Calculated properties

We ran r2SCAN+U+rVV10 on (NH4)2CrF6 (P-3m1) and found that its conventional cell volume (17 atoms) is 133.6 Å³.

We ran DFT-r2SCAN on Tl3U4O12 (Im-3m) and found that its conventional cell volume (38 atoms) is 629.7 Å³.

When Zr3NbMoMnGe3 (Pmn21) is calculated with DFT-r2SCAN, the conventional cell volume is 322.2 Å³ and the number of formula units Z is 2.

When Sc5ZrN6 (C2/m) is calculated with DFT-r2SCAN, the conventional cell volume is 275.3 Å³, the number of atoms in the cell is 24 and the volume per atom is 11.47 Å³.

When Hg2CdCl2F4 (P-3m1) is calculated with r2SCAN+D4, the conventional cell volume is 185.9 Å³ and the number of formula units Z is 1.

When Hf2Pb2C (R-3m) is calculated with DFT-r2SCAN, the conventional cell volume (hexagonal axes) is 320.2 Å³ and the number of formula units Z is 3.

We ran PBE+U on CuCoNbO4 (P4122) and found that its conventional cell volume is 358.7 Å³ and its number of atoms in the cell is 28.

We ran r2SCAN+rVV10 on CaZrNi2As2 (P6_3/mmc) and found that its conventional cell volume (Z = 2) is 208.2 Å³.

We ran DFT-HSE06 on Ba8Au2P2TeSeS2 (Pm) and found that its conventional cell volume is 587.1 Å³ and its number of formula units Z is 1.

When Ba3Br5Cl (Amm2) is calculated with r2SCAN+D3(BJ)-ATM, the conventional cell volume (Z = 2) is 596.6 Å³.

When Ni2PdIn (P4/mmm) is calculated with HSE12s (remark: doubtful), the conventional cell volume is 60.72 Å³ and the number of atoms in the cell is 4.

We ran DFT-HSE06 on Au2GaSn2 (Cmc21) and found that its conventional cell volume (20 atoms) is 484.3 Å³.

We ran DFT (LDA) on KZrO3 (C2/m) and found that its conventional cell volume is 277.5 Å³, its number of atoms in the cell is 20 and its volume per atom is 13.87 Å³.

We ran DFT (LDA) on Li2ZrI6 (R-3) and found that its conventional cell volume (hexagonal axes) is 836.1 Å³ and its number of formula units Z is 3.

We ran r2SCAN+D3(BJ) on ZrTa2 (P6_3/mmc) and found that its conventional cell volume is 237.1 Å³, its number of formula units Z is 4 and its volume per atom is 19.75 Å³.

When CaRuAl4Si2 (P4/mmm) is calculated with DFT-r2SCAN, the conventional cell volume (Z = 1) is 142.4 Å³.

When ZnSc8Hf3Zr4N16 (R-3m) is calculated with DFT-r2SCAN, the conventional cell volume (hexagonal axes, Z = 3) is 1107 Å³ and the volume per atom is 11.53 Å³.

When NiO (P4/nmm) is calculated with DFT (LDA), the conventional cell volume (Z = 2) is 38.44 Å³.

When NbHfSe2Te2 (P2/m) is calculated with rev-vdW-DF2, the conventional cell volume is 153.5 Å³, the number of atoms in the cell is 6 and the volume per atom is 25.59 Å³.

When SmNiGe (Pnma) is calculated with DFT-r2SCAN, the conventional cell volume is 221.3 Å³ and the number of atoms in the cell is 12.

When Cs2Rb3NaCl6 (C2/m) is calculated with r2SCAN+rVV10, the conventional cell volume is 839.3 Å³ and the number of atoms in the cell is 24.

We ran DFT-r2SCAN on γ-TiAl (P4/mmm) and found that its conventional cell volume is 32.09 Å³ and its number of formula units Z is 1.

When anti-CdCl2-type Cs2O (R-3m) is calculated with r2SCAN+D3(BJ), the conventional cell volume (hexagonal axes) is 296.2 Å³ and the number of atoms in the cell is 9.

When K3ZnH5 (I4/mcm) is calculated with r2SCAN+rVV10, the conventional cell volume (36 atoms) is 603.7 Å³.

When GaAlAsSb (R3m) is calculated with DFT (LDA), the conventional cell volume (hexagonal axes, 12 atoms) is 300.8 Å³ and the volume per atom is 25.07 Å³.

When GeNbO4 (R-3m) is calculated with MACE-MPA-0 (machine-learned potential), the conventional cell volume (hexagonal axes) is 191.4 Å³ and the number of atoms in the cell is 18.

When BeTe (F-43m) is calculated with DFT-r2SCAN, the conventional cell volume is 181.0 Å³ and the number of formula units Z is 4.

When MgZrSb (I4/mmm) is calculated with DFT-r2SCAN, the conventional cell volume is 281.9 Å³, the number of formula units Z is 4 and the volume per atom is 23.49 Å³.

When Ba2Mo2CO5 (P4/mmm) is calculated with MACE-MPA-0 (machine-learned potential), the conventional cell volume (10 atoms) is 143.8 Å³.

When In2GaAlSe6 (P-6m2) is calculated with SevenNet-l3i5 (machine-learned potential), the conventional cell volume is 256.1 Å³ and the number of formula units Z is 1.

When BaPbZr2O6 (Amm2) is calculated with DFT-HSE06, the conventional cell volume is 293.4 Å³ and the number of atoms in the cell is 20.

We ran PBE+D3 on rhombohedral Bi2Te3 and found that its conventional cell volume (hexagonal axes) is 505.7 Å³ and its number of atoms in the cell is 15.